- ordered K0.5Na0.5InBr3 [#146]: r²SCAN+rVV10 shifted to the HSE06 gap ordinary-ray index of refraction at a wavelength of 589 nm 2.25, refractive index nc at 589 nm 2.17
- Rh2NbIn [#139]: r²SCAN+rVV10 K0 218 GPa
- Pb2Ge3O8 [#12]: HSE06 calculated E_gap 4.41 eV
- Y3ScO6(111) [#206]: r²SCAN valence band maximum below the vacuum level 5.73 eV